Simulation summary

r²SCAN+rVV10 predicts that CsTl5Bi2 (space group Immm) has a volume of the conventional unit cell (16 atoms) of 571.2 Å³ and a volume per atom of 35.70 Å³. MS1 gives V2MoCr (space group F-43m) a volume of the conventional unit cell of 212.0 Å³, a number of formula units Z of 4 and a volume per atom of 13.25 Å³.